When InGa3O6 (R-3) is calculated with PET-MAD-S 1.6 (machine-learned potential), the volume of the conventional unit cell (hexagonal axes) is 328.9 Å³, the number of formula units Z is 3 and the volume per atom is 10.96 Å³.
When MgAl3ZrN5 (R3m) is calculated with r²SCAN, the cell volume V (hexagonal axes) is 328.5 Å³, the number of formula units Z is 3 and the volume per atom is 10.95 Å³.
We ran DFT-LDA on Nb2MoPt (P4/mmm) and found that its cell volume V (4 atoms) is 64.51 Å³.
When BaCu2In (R-3m) is calculated with HSE, the cell volume V (hexagonal axes) is 310.2 Å³ and the number of atoms in the cell is 12.